Computed values

With r2SCAN+rVV10, we obtain for barium triselenide (space group #99) a volume of the conventional unit cell of 115.5 Å³, a number of atoms in the cell of 4 and a volume per atom of 28.88 Å³.
With PBE+D3(BJ), we obtain for GaIn3N4 (space group #215) a cell volume V of 118.3 Å³ and a number of formula units Z of 1.
Calculations on RbSr4GdAg6(AsO4)6 (space group P-1) with DFT-r2SCAN yield a cell volume of 638.8 Å³ and a number of atoms in the cell of 42.
With GFN1-xTB (tight binding), we obtain for AsIn2P (space group #156) a unit cell volume of 327.2 Å³ and a number of formula units Z of 3.
Calculations on Ag2Cu3Pt (space group #10) with r2SCAN+rVV10 yield a unit cell volume of 82.89 Å³ and a number of formula units Z of 1.
Calculations on InPd3 (space group #166) with PET-OMat-S (machine-learned potential) yield a volume of the conventional unit cell (hexagonal axes) of 197.4 Å³, a number of atoms in the cell of 12 and a volume per atom of 16.45 Å³.
Calculations on rhombohedral tetracesium lead hexabromide with DFT-r2SCAN yield a cell volume V (hexagonal axes) of 2900 Å³ and a number of atoms in the cell of 66.
With DFT-r2SCAN, we obtain for Ru7Ti (space group #225) a volume of the conventional unit cell of 441.9 Å³ and a number of formula units Z of 4.
Calculations on Ag3BiCd2O6 (space group #12) with HSE12 yield a cell volume V of 375.5 Å³ and a number of formula units Z of 2.
Calculations on Li5GeAs3 (space group C2/c) with DFT-r2SCAN yield a unit-cell volume (36 atoms) of 659.5 Å³.
Calculations on PPt3Y (space group #99) with optB86b-vdW yield a unit cell volume of 86.98 Å³ and a number of formula units Z of 1.
Calculations on Ba2O6SnTi (space group #225) with DFT-r2SCAN yield a cell volume V of 536.0 Å³ and a number of formula units Z of 4.
With PBE+D3(BJ), we obtain for zinc germanium nitride (space group #160) a unit-cell volume (hexagonal axes) of 140.3 Å³ and a number of formula units Z of 3.
Calculations on LaO7TaY2 (space group #63) with DFT-PBEsol yield a volume of the conventional unit cell of 590.7 Å³ and a number of formula units Z of 4.
With HSE06+D3(BJ), we obtain for POF (space group Pna21) a unit cell volume of 200.8 Å³, a number of formula units Z of 4 and a volume per atom of 16.74 Å³.
With MACE-MPA-0 (machine-learned potential), we obtain for Cl3Cs2I3Sn2 (space group #115) a volume of the conventional unit cell of 428.4 Å³, a number of atoms in the cell of 10 and a volume per atom of 42.84 Å³.